Simulation summary

Crystal; Theory; Remark; Result
Na(110) deposited on VB(101) (CrB type); r2SCAN+rVV10; -; "interfacial cleavage energy 1.32 J/m^2; work of adhesion W_ad (at most 2γ_metal) 0.53 J/m^2; θ_c 0 degrees; interfacial distance 2.22 angstrom"
cubic FeRh(100)/cubic TiN(100); r2SCAN+rVV10; -; "work of separation (WoS) 3.77 J/m^2; shortest nearest-neighbour distance across the interface 1.94 angstrom; Φ(FeRh) − Φ(TiN) 0.980 eV"
P63/mmc Ti2GaN(0001) on Fd-3m La2Zr2O7(110); r2SCAN+rVV10; this method failed a lab check: work of separation; work of separation (WoS) 1.51 J/m^2
cubic ZrC(100)/B20 PdGa(100); r2SCAN+rVV10; -; "work of separation (WoS) 2.59 J/m^2; shortest nearest-neighbour distance across the interface 2.08 angstrom; Φ(ZrC) − Φ(PdGa) -0.335 eV"
rhombohedral Zr3O(0001)/orthorhombic AlGaN2(100) [wurtzite (11-20)]; r2SCAN+rVV10; this method failed a lab check: work of separation; work of separation (WoS) 3.55 J/m^2
hexagonal TaB2(0001)/rhombohedral Sr3P2O8(0001); r2SCAN+rVV10; this method failed a lab check: work of separation; work of separation (WoS) 0.54 J/m^2
hexagonal Zr5Ge3(0001)/hexagonal CaIn2P2(0001); r2SCAN+rVV10; this method failed a lab check: work of separation; work of separation (WoS) 2.56 J/m^2
C15 YPt2(100)/tetragonal MgSiAs2(101); r2SCAN+rVV10; this method failed a lab check: work of separation; work of separation (WoS) 2.18 J/m^2
α-Li3N(10-10)/cubic Li2S(111); r2SCAN+rVV10; -; "work of separation (WoS) 0.716 J/m^2; shortest nearest-neighbour distance across the interface 2.06 angstrom; interface dipole barrier -0.0666 eV"
Fd-3m YIr2(100) on Pnma Sb2S3(100); r2SCAN+rVV10; this method failed a lab check: work of separation; work of separation (WoS) 2.46 J/m^2
orthorhombic MoO3(100)/monoclinic Sb2AsS2(20-1); r2SCAN+rVV10; -; "work of separation (WoS) 0.324 J/m^2; shortest nearest-neighbour distance across the interface 2.76 angstrom; interface dipole barrier 2.02 eV"
Fm-3m PrN(100) on Ia-3 Lu2O3(100); r2SCAN+rVV10; -; "work of separation (WoS) 1.30 J/m^2; shortest nearest-neighbour distance across the interface 2.20 angstrom; interface dipole barrier 0.0395 eV"
tetragonal Sn(100)/tetragonal Ti5Te4(100), coincidence cell 3; r2SCAN+rVV10; -; "work of separation (WoS) 0.418 J/m^2; shortest nearest-neighbour distance across the interface 2.87 angstrom; Φ(Sn) − Φ(Ti5Te4) 0.342 eV"
rhombohedral Al2O3(01-12)/half-Heusler LiZnN(110); r2SCAN+rVV10; -; "work of separation (WoS) 1.92 J/m^2; shortest nearest-neighbour distance across the interface 1.83 angstrom; interface dipole barrier 0.940 eV"
monoclinic Ir4Si5(001)/hexagonal NbN(10-10); r2SCAN+rVV10; -; "work of separation (WoS) 2.58 J/m^2; shortest nearest-neighbour distance across the interface 1.72 angstrom; Φ(Ir4Si5) − Φ(NbN) -1.26 eV"
cubic CaTe(100)/cubic CdTe(110); r2SCAN+rVV10; -; "work of separation (WoS) 0.439 J/m^2; shortest nearest-neighbour distance across the interface 3.00 angstrom; interface dipole barrier -0.839 eV"
rock-salt KI(110)/tetragonal BaTe2(112); r2SCAN+rVV10; -; "work of separation (WoS) 0.56 J/m^2; shortest nearest-neighbour distance across the interface 3.46 angstrom; interface dipole barrier -0.30 eV"
P213 RhSi(110) on P63/mcm Sc5Si3(10-10); r2SCAN+rVV10; -; "work of separation (WoS) 3.28 J/m^2; shortest nearest-neighbour distance across the interface 2.44 angstrom; Φ(RhSi) − Φ(Sc5Si3) 1.96 eV"
columbite CaNb2O6(010)/cubic AlP(110); r2SCAN+rVV10; -; "work of separation (WoS) 1.30 J/m^2; shortest nearest-neighbour distance across the interface 1.78 angstrom; interface dipole barrier -0.71 eV"
hexagonal NbN(10-10)/orthorhombic BaZnF4(010); r2SCAN+rVV10; this method failed a lab check: work of separation; work of separation (WoS) 0.58 J/m^2
hexagonal NbSi2(0001)/hexagonal Ru(0001); r2SCAN+rVV10; -; "work of separation (WoS) 5.50 J/m^2; shortest nearest-neighbour distance across the interface 2.36 angstrom; Φ(NbSi2) − Φ(Ru) -1.18 eV"
Li(110) deposited on Sc-terminated ScB2(0001) (aluminium diboride type); r2SCAN+rVV10; -; "interfacial cleavage energy 1.62 J/m^2; work of adhesion W_ad (at most 2γ_metal) 1.10 J/m^2; θ_c 0 degrees; interfacial distance 2.81 angstrom"
hexagonal Al5C3N(0001)/tetragonal Sr2TiO4(001); r2SCAN+rVV10; -; "work of separation (WoS) 1.20 J/m^2; shortest nearest-neighbour distance across the interface 1.85 angstrom; interface dipole barrier 2.99 eV"
P4/nmm AgLaOS(001) on I-4 ZnGa2Te4(100); r2SCAN+rVV10; -; "work of separation (WoS) 0.533 J/m^2; shortest nearest-neighbour distance across the interface 2.70 angstrom"
ilmenite-type CaSnO3(10-14)/cubic BP(110); r2SCAN+rVV10; -; "work of separation (WoS) 1.80 J/m^2; shortest nearest-neighbour distance across the interface 1.47 angstrom; interface dipole barrier -1.37 eV"
bcc Mo(110)/cubic RuS2(100); r2SCAN+rVV10; this method failed a lab check: work of separation; work of separation (WoS) 3.17 J/m^2
cubic LaNi2(110)/perovskite GdGaO3(100); r2SCAN+rVV10; this method failed a lab check: work of separation; work of separation (WoS) 2.33 J/m^2
bilayer of arsenic in the group 64 structure; r2SCAN+rVV10; -; "reversible work of separation per unit interface area 0.416 J/m^2; shear stiffness 14.0 GPa/nm; interlayer gap between outermost atomic planes 3.182 angstrom"
bcc Nb(100)/rhombohedral BaTiF6(10-10); r2SCAN+rVV10; this method failed a lab check: work of separation; work of separation (WoS) 0.84 J/m^2
P63/mmc Ti(0001) on P6/mmm MgB2(10-11); r2SCAN+rVV10; -; "work of separation (WoS) 3.91 J/m^2; shortest nearest-neighbour distance across the interface 2.17 angstrom; Φ(Ti) − Φ(MgB2) 1.09 eV"
trigonal SrMg2Sb2(0001)/orthorhombic Si2CN4(100); r2SCAN+rVV10; -; "work of separation (WoS) 1.05 J/m^2; shortest nearest-neighbour distance across the interface 1.98 angstrom; interface dipole barrier -1.08 eV"
half-Heusler YNiSb(110)/rhombohedral ZnSnO3(11-20), coincidence cell 2; r2SCAN+rVV10; -; "work of separation (WoS) 2.06 J/m^2; shortest nearest-neighbour distance across the interface 1.93 angstrom; interface dipole barrier -1.91 eV"